Computed values

crystal & space group & case & functional & remark & result & observed \\
\hline
rhombohedral intermetallic SrMgPdGa & R3m, No. 160 & - & DFT-r2SCAN & - & energy above the ground-state hull 70 meV/atom; atomization energy per atom 3.15 eV atom⁻¹; electronic density of states at the Fermi level N(E$_{F}$) 0.43 per eV per atom; γ$_{band}$ 4.08 mJ/(mol K²); ρ 4.82 g/cc & - \\
monoclinic intermetallic Gd$_{5}$Ir$_{2}$ & C2/c, No. 15 & - & DFT-r2SCAN & - & energy above the ground-state hull 0.0 meV/atom; atomization energy per atom 5.53 eV atom⁻¹; electronic density of states at the Fermi level N(E$_{F}$) 0.74 per eV per atom; γ$_{band}$ 12.18 mJ/(mol K²); ρ 10.27 g/cc; formation energy per atom including spin-orbit coupling -0.609 eV atom⁻¹ & - \\
tetragonal intermetallic Ag$_{2}$CoAl$_{3}$ & P4/mmm, No. 123 & constrained to the Ir$_{2}$CoAl$_{3}$ lattice & PBEsol+DMFT & - & Sommerfeld constant 7.392 mJ/(mol K²) & - \\
B$_{59}$H$_{27}$N$_{14}$ glass (2.428 g/cm3) & - & - & r²SCAN+rVV10 & a learned potential made the glass; the glass is under strong stress; the alloy has partly unmixed & vibrational entropy S$_{vib}$ at 300 K 0.629 k_B per atom; ZPE 183 meV/atom & - \\
α-diniobium carbide (Nb2C) & Pnma, No. 62 & - & DFT-r2SCAN & - & heat capacity C$_{v}$ at 50 K 7.2 J/(mol K); heat capacity C$_{v}$ at 100 K 26.4 J/(mol K); heat capacity C$_{v}$ at 200 K 48.0 J/(mol K); heat capacity C$_{v}$ at 298 K 58.5 J/(mol K); heat capacity C$_{v}$ at 600 K 69.9 J/(mol K); heat capacity C$_{v}$ at 1000 K 72.9 J/(mol K) & Nb2C (β): heat capacity = 63.6 J/(mol K) (298.15 K, low-temperature calorimetry) \\
LaNiRhSi2 & P4/nmm & - & DFT-r2SCAN & - & energy above the ground-state hull 0.0 meV/atom; atomization energy per atom 5.65 eV atom⁻¹; electronic density of states at the Fermi level N(E$_{F}$) 0.35 per eV per atom; γ$_{band}$ 4.15 mJ/(mol K²); ρ 7.10 g/cc & - \\
PdPt2F9 & C2 & - & DFT-r2SCAN & - & heat capacity C$_{v}$ at 50 K 65 J/(mol K); heat capacity C$_{v}$ at 100 K 136 J/(mol K); heat capacity C$_{v}$ at 200 K 215 J/(mol K); heat capacity C$_{v}$ at 298 K 251 J/(mol K); heat capacity C$_{v}$ at 600 K 286 J/(mol K); heat capacity C$_{v}$ at 1000 K 294 J/(mol K) & - \\
hexagonal intermetallic ScNb$_{6}$Sn$_{6}$ & P6/mmm, No. 191 & - & DFT-r2SCAN & - & energy above the ground-state hull 0.0 meV/atom; atomization energy per atom 5.09 eV atom⁻¹; electronic density of states at the Fermi level N(E$_{F}$) 0.20 per eV per atom; γ$_{band}$ 6.1 mJ/(mol K²); ρ 7.92 g/cc; formation energy per atom including spin-orbit coupling -0.306 eV atom⁻¹ & - \\
Ni9GaAl2 & P4/mmm & - & DFT-r2SCAN & - & energy above the ground-state hull 0.0 meV/atom; atomization energy per atom 4.70 eV atom⁻¹; electronic density of states at the Fermi level N(E$_{F}$) 0.51 per eV per atom; γ$_{band}$ 14.5 mJ/(mol K²); ρ 8.20 g/cc & - \\
HfO2 & Pca21 & - & DFT-r2SCAN & - & heat capacity C$_{v}$ at 50 K 8.1 J/(mol K); heat capacity C$_{v}$ at 100 K 22.2 J/(mol K); heat capacity C$_{v}$ at 200 K 44.1 J/(mol K); heat capacity C$_{v}$ at 298 K 56.4 J/(mol K); heat capacity C$_{v}$ at 600 K 69.0 J/(mol K); heat capacity C$_{v}$ at 1000 K 72.6 J/(mol K) & HfO2 (phase not stated): heat capacity = 60.3 J/(mol K) (298 K) \\
rhombohedral intermetallic LaIrZnAl & R3m, No. 160 & - & DFT-r2SCAN & - & energy above the ground-state hull 68 meV/atom; atomization energy per atom 4.72 eV atom⁻¹; electronic density of states at the Fermi level N(E$_{F}$) 0.48 per eV per atom; γ$_{band}$ 4.56 mJ/(mol K²); ρ 8.30 g/cc; formation energy per atom including spin-orbit coupling -0.680 eV atom⁻¹ & - \\
orthorhombic titanium molybdenum nitride TiMoN$_{2}$ & Pmmn, No. 59 & - & DFT-r2SCAN & - & energy above the ground-state hull 51 meV/atom; atomization energy per atom 6.17 eV atom⁻¹; electronic density of states at the Fermi level N(E$_{F}$) 0.17 per eV per atom; γ$_{band}$ 1.60 mJ/(mol K²); ρ 7.39 g/cc & - \\